[HSE] GeWO4 in Cmmm: V/N = 10.2 Å3/atom